First-principles data

ZnAl2Te2Se2 [C2] | r2SCAN+rVV10 | elastic stiffness C46 0.0 GPa
Ag₆AuZn₅ [Immm] | r2SCAN meta-GGA | elastic stiffness C11 144 GPa | elastic stiffness C12 106 GPa | elastic stiffness C13 84.3 GPa | elastic stiffness C22 112 GPa | elastic stiffness C23 108 GPa | elastic stiffness C33 140 GPa
PdAgAu₂ [P4/mmm] | r2SCAN meta-GGA | elastic stiffness C11 173 GPa | elastic stiffness C12 129 GPa | elastic stiffness C13 137 GPa | elastic stiffness C33 173 GPa | elastic stiffness C44 49.8 GPa | elastic stiffness C66 40.2 GPa
Pd₅Pt [Cmmm] | r2SCAN meta-GGA | elastic stiffness C44 82.5 GPa | elastic stiffness C55 84.2 GPa | elastic stiffness C66 81.3 GPa
CuCo(PO₄)₂ [P2₁/m] | r2SCAN+U | elastic stiffness C11 69.2 GPa | elastic stiffness C12 3.1 GPa | elastic stiffness C13 22.5 GPa | elastic stiffness C22 294 GPa | elastic stiffness C23 14.0 GPa | elastic stiffness C33 118 GPa
Y₂Cu₃Zn₄ [Fmmm] | r2SCAN meta-GGA (remark: elastically unstable) | elastic stiffness C11 137 GPa | elastic stiffness C12 72.4 GPa | elastic stiffness C13 38.2 GPa | elastic stiffness C22 127 GPa | elastic stiffness C23 53.8 GPa | elastic stiffness C33 178 GPa
InRhTeO₆ [P-31c] | r2SCAN meta-GGA | elastic stiffness C11 337 GPa | elastic stiffness C12 147 GPa | elastic stiffness C13 121 GPa | elastic stiffness C33 198 GPa | elastic stiffness C44 84.6 GPa | elastic stiffness C15 -6.0 GPa
YAuSnS₃ [Cmcm] | r2SCAN meta-GGA | elastic stiffness C44 12.1 GPa | elastic stiffness C55 20.4 GPa | elastic stiffness C66 26.2 GPa
NiRhSe₆ [P-1] | r2SCAN meta-GGA | elastic stiffness C24 -0.4 GPa | elastic stiffness C25 -4.6 GPa | elastic stiffness C26 -9.2 GPa | elastic stiffness C34 -10.6 GPa | elastic stiffness C35 -17.8 GPa | elastic stiffness C36 -1.9 GPa
LaScTe₂ [R3m] | r2SCAN+rVV10 | elastic stiffness C11 95.1 GPa | elastic stiffness C12 36.6 GPa | elastic stiffness C13 52.1 GPa | elastic stiffness C33 97.2 GPa | elastic stiffness C44 53.5 GPa | elastic stiffness C14 -8.0 GPa
beta-OsP4 [P-1] | r2SCAN meta-GGA | elastic stiffness C45 34.6 GPa | elastic stiffness C46 5.5 GPa | elastic stiffness C56 -2.3 GPa
filled skutterudite ThOs₄As₁₂ | r2SCAN meta-GGA | elastic stiffness C11 310 GPa | elastic stiffness C12 67.9 GPa | elastic stiffness C44 94.7 GPa
LaAg₂Ga [Amm2] | r2SCAN meta-GGA | elastic stiffness C11 98.7 GPa | elastic stiffness C12 64.6 GPa | elastic stiffness C13 53.2 GPa | elastic stiffness C22 118 GPa | elastic stiffness C23 48.9 GPa | elastic stiffness C33 106 GPa
BaRh6Sb4 [P-6m2] | r2SCAN meta-GGA | elastic stiffness C11 217 GPa | elastic stiffness C12 113 GPa | elastic stiffness C13 116 GPa | elastic stiffness C33 213 GPa | elastic stiffness C44 57.6 GPa
CaSb2F12 [C2] | r2SCAN+rVV10 | elastic stiffness C44 10.6 GPa | elastic stiffness C55 16.3 GPa | elastic stiffness C66 8.9 GPa | elastic stiffness C15 4.8 GPa | elastic stiffness C25 -5.0 GPa | elastic stiffness C35 -0.1 GPa
Sr₃Lu₄O₉ [R3] | r2SCAN meta-GGA | elastic stiffness C11 221 GPa | elastic stiffness C12 103 GPa | elastic stiffness C13 62.8 GPa | elastic stiffness C33 245 GPa | elastic stiffness C44 43.7 GPa | elastic stiffness C14 0.7 GPa
ZrFe₄Cu [F-43m] | r2SCAN meta-GGA | elastic stiffness C11 218 GPa | elastic stiffness C12 109 GPa | elastic stiffness C44 93.1 GPa
strontium thiocyanate [C2/c] | r2SCAN meta-GGA | elastic stiffness C11 41.7 GPa | elastic stiffness C12 25.5 GPa | elastic stiffness C13 14.9 GPa | elastic stiffness C22 49.4 GPa | elastic stiffness C23 19.7 GPa | elastic stiffness C33 50.8 GPa
V₄Si₂N [Pbam] | r2SCAN meta-GGA | elastic stiffness C44 126 GPa | elastic stiffness C55 145 GPa | elastic stiffness C66 176 GPa
C14 MgCo₂ [P6₃/mmc] | r2SCAN meta-GGA | elastic stiffness C11 207 GPa | elastic stiffness C12 91.0 GPa | elastic stiffness C13 72.6 GPa | elastic stiffness C33 219 GPa | elastic stiffness C44 43.9 GPa
zinc-blende GaP [F-43m] | r2SCAN meta-GGA | elastic stiffness C11 142 GPa | elastic stiffness C12 60.5 GPa | elastic stiffness C44 73.2 GPa; vs measured: C11 = 141.2 GPa (cubic ZnS structure), C12 = 62.03 GPa (zinc blende, 300 K), C44 = 71.43 GPa
AgSb2Te4 [R-3m] | r2SCAN+rVV10 | elastic stiffness C11 71.1 GPa | elastic stiffness C12 31.8 GPa | elastic stiffness C13 25.6 GPa | elastic stiffness C33 41.4 GPa | elastic stiffness C44 14.8 GPa | elastic stiffness C14 5.5 GPa
ScTiIr [Pnma] | r2SCAN meta-GGA | elastic stiffness C44 43.0 GPa | elastic stiffness C55 29.1 GPa | elastic stiffness C66 40.2 GPa
Na2B12H12 [P21/c] | r2SCAN meta-GGA | elastic stiffness C46 -0.5 GPa